Crystal; Space group; System; Functional; p-type Seebeck coefficient S (10¹⁹ cm⁻³, 900 K, AMSET) [μV/K]; Maximum p-type power factor at 900 K from AMSET [μW/(cm K²)]; (S²σ)_max for hole doping along the highest-PF axis (AMSET, T = 900 K) [μW/(cm K²)]; AMSET p-type PF_best/PF_worst at 900 K and the optimal doping for the best axis; Peak p-type ZT at 900 K with an assumed lattice thermal conductivity
YAgTe2; P3m1; temperature: 900, bands: hse06, carriers: holes, doping: 19; AMSET without the carriers' screening of phonons (r2SCAN's bands fitted to HSE06's, with spin-orbit coupling); 413; 14.1; 15.0; 1.1; 0.73